Simulation summary

[r2SCAN+rVV10] kesterite-type Cu₂ZnGeS₄: cell volume = 293.0 Å³, number of atoms in the cell = 16
[r2SCAN] elpasolite Rb₂NaErF₆: cell volume (Z = 4) = 676.8 Å³
[r2SCAN] skutterudite CoAs3 (Im-3): cell volume (32 atoms) = 551.4 Å³
[r2SCAN] BaSr₂O₃ (P3̄m1): cell volume = 111.2 Å³, number of formula units Z = 1, volume per atom = 18.54 Å³
[PBEsol] Cd₄SSe₂Te (P4/mmm): cell volume = 183.4 Å³, number of formula units Z = 1
[PET-OMAD-S (machine-learned potential)] BaSr₃Ca₂Mo₂O₁₂ (P4̄m2): cell volume = 280.6 Å³, number of formula units Z = 1
[PBEsol] SnGe₃Te₄ (C2/m): cell volume (16 atoms) = 430.4 Å³
[PBEsol] ZrSnS₄ (Cmmm): cell volume (12 atoms) = 272.9 Å³
[PBE] TmFe₉Cu₂ (R3̄m): cell volume (hexagonal axes) = 468.4 Å³, number of formula units Z = 3, volume per atom = 13.01 Å³
[vdW-DF2] LaAgOSe (P4/nmm): cell volume (Z = 2) = 177.8 Å³, volume per atom = 22.22 Å³
[r2SCAN+SOC] InGa₅P₅Sb (P3m1): cell volume = 269.8 Å³, number of atoms in the cell = 12, volume per atom = 22.49 Å³
[PBEsol] Ag₂SnGeTe₄ (Fmm2): cell volume = 1003 Å³, number of formula units Z = 4, volume per atom = 31.34 Å³
[r2SCAN] La₂MnRh₄B₄ (Fmmm): cell volume (Z = 4) = 623.0 Å³
[r2SCAN] CrNb6O7 (R-3): cell volume (hexagonal axes, Z = 9) = 1533 Å³, volume per atom = 12.17 Å³
[HSE06] CuCdAlTe3 (C2221): cell volume = 721.2 Å³, number of formula units Z = 4
[PET-OMAD-S (machine-learned potential)] LaPt₂Ge₂ (I4/mmm): cell volume = 190.7 Å³, number of formula units Z = 2
[rev-vdW-DF2] Mg₂SbAsSe₆ (R3): cell volume (hexagonal axes, 30 atoms) = 773.0 Å³, volume per atom = 25.77 Å³
[HSE06] Ca₄Ir₄Ga₂SiGe (I4mm): cell volume = 494.8 Å³, number of formula units Z = 2
[optB88-vdW] PtMg₂ (Fm3̄m): cell volume (Z = 4) = 244.0 Å³
[r2SCAN] InFeVBr₆ (P312) (remark: not the ground state): cell volume (Z = 1) = 266.8 Å³, volume per atom = 29.65 Å³
[PET-MAD-S 1.6 (machine-learned potential)] SrCaF₄ (P4/mmm): cell volume = 89.09 Å³, number of formula units Z = 1, volume per atom = 14.85 Å³
[PBEsol] CdTe: cell volume (Z = 4) = 273.7 Å³
[r2SCAN] Fe₃H (I4̄m2): cell volume (Z = 2) = 75.52 Å³
[PBEsol] AgIn₂SbTe₂ (I4̄m2): cell volume = 403.4 Å³, number of formula units Z = 2